{"compound": "MoK2O4", "space_group": "C2/m", "method": "HSE06", "calculated band gap E_g [eV]": 5.88}
{"compound": "Pd3S8", "space_group": "R-3", "method": "r2SCAN", "V/N [Å^3/atom]": 18.3}
{"compound": "K3NBr6", "space_group": "C2/m", "method": "r2SCAN", "E_form [eV atom⁻¹]": -1.21}
{"compound": "NaAlH4", "space_group": "Cmcm", "measured": "NaAlH4 (I41/a): formation enthalpy -115.5 kJ/mol (298 K)", "method": "PBE", "E_form [eV atom⁻¹]": -0.13}